Simulation summary

Crystal	Symmetry	System	Method	Result
CaNi$_2$(VO)$_2$(PO$_4$)$_4$	Pmc2$_1$	-	r2SCAN+U	other spins edge below the valence band top 0.16 eV; other spins edge above the conduction band bottom 0.12 eV
BaSr$_7$Ti$_4$Tc$_4$O$_{24}$	P4/mmm	-	DFT-HSE06	computed band gap 2.55 eV
NbS$_2$H	-	free-standing 2D crystal, bilayer, parallel stacking, S over S	HSE06+D3	electron affinity 4.04 eV
In$_2$GaAsBi$_2$	I-4m2	-	DFT (LDA)	volume 31.5 Å³ per atom
La-Cu-Au-Ga compound LaCuAuGa$_2$	Imm2	-	DFT-r2SCAN	absorption of a small sphere in water (400 to 700 nm) 22 μm²/μm³; absorption of a small sphere in water (700 to 1350 nm) 4.5 μm²/μm³
Fr$_2$PbF$_4$ (francium lead fluoride)	I4/mmm	-	DFT-r2SCAN	distance to the next valence band 2.44 eV
SrVHTeO$_6$	P2$_1$/c	-	DFT-r2SCAN	rms displacement at 298 K (Sr, a) 0.100 Å; rms displacement at 298 K (Sr, b) 0.099 Å; rms displacement at 298 K (Sr, c) 0.102 Å; rms displacement at 298 K (V, a) 0.085 Å; rms displacement at 298 K (V, b) 0.084 Å; rms displacement at 298 K (V, c) 0.103 Å
Ni-Pd-Ag-Bi compound Ni$_3$Pd$_3$AgBi	Amm2	FM spin arrangement	SCAN+rVV10	magnetic moment 0.19 μB per atom